First-principles data

monoclinic V2PaK3O8 (C2/m, #12) by r2SCAN meta-GGA → average Bader volume per K atom 19.6 Å³, average Bader volume per Pa atom 15.8 Å³, average Bader volume per V atom 8.7 Å³, average Bader volume per O atom 17.5 Å³
Sr3B2S6 (C2/c) by r2SCAN meta-GGA → average Bader volume per Sr atom 18.8 Å³, average Bader volume per B atom 4.5 Å³, average Bader volume per S atom 32.1 Å³
monoclinic Bi2Ca4O (P21/m, #11) by r2SCAN+rVV10 → average Bader volume per Ca atom 16.0 Å³, average Bader volume per Bi atom 59.8 Å³, average Bader volume per O atom 16.7 Å³
monoclinic PdCo4S8 (C2/m, #12) by r2SCAN meta-GGA → average Bader volume per Co atom 9.0 Å³, average Bader volume per Pd atom 14.7 Å³, average Bader volume per S atom 19.5 Å³
triclinic Zr2ON2 (P1, #1) by r2SCAN meta-GGA → average Bader volume per Zr atom 10.9 Å³, average Bader volume per O atom 13.4 Å³, average Bader volume per N atom 15.0 Å³
HfAu4 (Pnma) by r2SCAN meta-GGA → average Bader volume per Hf atom 12.6 Å³, average Bader volume per Au atom 19.1 Å³
hexagonal CdCs6O4 (P63mc, #186) by r2SCAN+rVV10 → average Bader volume per Cs atom 32.1 Å³, average Bader volume per Cd atom 16.9 Å³, average Bader volume per O atom 17.8 Å³
tetragonal ZnRhNiGe (I-4m2, #119) by r2SCAN meta-GGA → average Bader volume per Ni atom 11.4 Å³, average Bader volume per Rh atom 15.9 Å³, average Bader volume per Zn atom 10.4 Å³, average Bader volume per Ge atom 13.3 Å³
tetragonal Zn2Rh4FeV (P4/mmm, #123) by r2SCAN meta-GGA → average Bader volume per V atom 9.2 Å³, average Bader volume per Fe atom 10.2 Å³, average Bader volume per Rh atom 16.5 Å³, average Bader volume per Zn atom 10.5 Å³
triclinic PuSe2Cl4 (P-1, #2) by r2SCAN+rVV10 → average Bader volume per Pu atom 18.7 Å³, average Bader volume per Se atom 30.2 Å³, average Bader volume per Cl atom 32.1 Å³
monoclinic MoKO3F (P21/m, #11) by r2SCAN meta-GGA → average Bader volume per K atom 19.2 Å³, average Bader volume per Mo atom 9.2 Å³, average Bader volume per O atom 16.8 Å³, average Bader volume per F atom 14.3 Å³
orthorhombic K3ErSi3O10H2 (Pnma, #62) by r2SCAN meta-GGA → average Bader volume per K atom 20.0 Å³, average Bader volume per Er atom 12.8 Å³, average Bader volume per H atom 1.4 Å³, average Bader volume per Si atom 2.8 Å³, average Bader volume per O atom 17.4 Å³
rhombohedral WSrBa2O6 (R-3, #148) by r2SCAN meta-GGA → average Bader volume per Ba atom 23.8 Å³, average Bader volume per Sr atom 15.5 Å³, average Bader volume per W atom 8.5 Å³, average Bader volume per O atom 14.5 Å³
Rb2VCl5F (I4mm) by r2SCAN+U+rVV10 → average Bader volume per Rb atom 26.7 Å³, average Bader volume per V atom 7.9 Å³, average Bader volume per Cl atom 29.8 Å³, average Bader volume per F atom 17.8 Å³
Rb3Ce2CdS6 (C2/m) by r2SCAN+rVV10 → average Bader volume per Rb atom 27.5 Å³, average Bader volume per Ce atom 19.3 Å³, average Bader volume per Cd atom 18.1 Å³, average Bader volume per S atom 32.3 Å³
monoclinic MgCo2P2O8 (C2/c, #15) by r2SCAN+U → average Bader volume per Mg atom 5.0 Å³, average Bader volume per Co atom 10.3 Å³, average Bader volume per P atom 2.7 Å³, average Bader volume per O atom 14.4 Å³
orthorhombic ReTb3O7 (Amm2, #38) by r2SCAN meta-GGA → average Bader volume per Tb atom 13.8 Å³, average Bader volume per Re atom 10.3 Å³, average Bader volume per O atom 13.1 Å³
NiPt3Cu4 (Immm) by r2SCAN meta-GGA → average Bader volume per Ni atom 10.2 Å³, average Bader volume per Pt atom 17.1 Å³, average Bader volume per Cu atom 10.6 Å³
tetragonal IrCo5Fe2 (I4/mmm, #139) by r2SCAN meta-GGA → average Bader volume per Fe atom 10.6 Å³, average Bader volume per Co atom 10.9 Å³, average Bader volume per Ir atom 17.5 Å³
orthorhombic PdTl2I2Cl2 (Pmm2, #25) by r2SCAN+rVV10 → average Bader volume per Tl atom 31.0 Å³, average Bader volume per Pd atom 22.9 Å³, average Bader volume per I atom 42.1 Å³, average Bader volume per Cl atom 29.2 Å³
CmAlH6 (R-3m) by r2SCAN meta-GGA → mean atomic basin volume of curium from Bader analysis 18.1 Å³, average Bader volume per Al atom 4.4 Å³, average Bader volume per H atom 8.0 Å³
triclinic RbWF6 (rubidium hexafluorotungstate(V)) (P-1, #2) by r2SCAN+U → average Bader volume per Rb atom 25.5 Å³, average Bader volume per W atom 9.4 Å³, average Bader volume per F atom 15.6 Å³
cubic Zn6Ca12Sr (Im-3, #204) by r2SCAN meta-GGA → average Bader volume per Sr atom 106.1 Å³, average Bader volume per Ca atom 21.8 Å³, average Bader volume per Zn atom 45.4 Å³
triclinic C16H14O5 (P-1, #2) by r2SCAN+rVV10 → average Bader volume per C atom 9.6 Å³, average Bader volume per H atom 5.9 Å³, average Bader volume per O atom 15.3 Å³
monoclinic CuPd4Ta (C2/m, #12) by r2SCAN meta-GGA → average Bader volume per Ta atom 12.7 Å³, average Bader volume per Pd atom 16.0 Å³, average Bader volume per Cu atom 11.6 Å³
orthorhombic GaHf4N2 (Cmcm, #63) by r2SCAN meta-GGA → average Bader volume per Hf atom 14.3 Å³, average Bader volume per Ga atom 22.5 Å³, average Bader volume per N atom 12.4 Å³
TaW4Cr (P4/mmm) by r2SCAN meta-GGA → average Bader volume per Ta atom 14.1 Å³, average Bader volume per W atom 16.9 Å³, average Bader volume per Cr atom 11.3 Å³
orthorhombic Rb3SBr (Pnma, #62) by r2SCAN+rVV10 → average Bader volume per Rb atom 30.8 Å³, average Bader volume per S atom 46.1 Å³, average Bader volume per Br atom 48.4 Å³
cubic NiSr6Ba2 (Fm-3m, #225) by r2SCAN meta-GGA → average Bader volume per Ba atom 53.2 Å³, average Bader volume per Sr atom 50.4 Å³, average Bader volume per Ni atom 58.4 Å³
monoclinic Au2Cs6Br3Cl (C2/m, #12) by r2SCAN+rVV10 → average Bader volume per Cs atom 40.5 Å³, average Bader volume per Au atom 50.5 Å³, average Bader volume per Br atom 48.2 Å³, average Bader volume per Cl atom 41.0 Å³
monoclinic BaAsN (C2/m, #12) by r2SCAN+rVV10 → average Bader volume per Ba atom 28.3 Å³, average Bader volume per As atom 36.3 Å³, average Bader volume per N atom 14.5 Å³
tetragonal Mn5Cr4 (I4/mmm, #139) by r2SCAN meta-GGA → average Bader volume per Cr atom 14.1 Å³, average Bader volume per Mn atom 14.4 Å³